DFT results

Ba$_{4}$Zn$_{6}$AlTlSn$_{8}$ (I-42m, no. 121) by PET-OMat-S (machine-learned potential) => atomic volume 27.5 A^3/atom
Rb2Ag2SrBr6 (C2/m) by r2SCAN+rVV10 => 4p orbital population per Rb atom (occupied states) 6.0, centre of gravity of the occupied Rb 4p states with respect to the top of the valence band -9.83 eV, 4d orbital population per Ag atom (occupied states) 9.9, centre of gravity of the occupied Ag 4d states with respect to the top of the valence band -2.31 eV, 4p orbital population per Br atom (occupied states) 5.7, centre of gravity of the occupied Br 4p states with respect to the top of the valence band -1.77 eV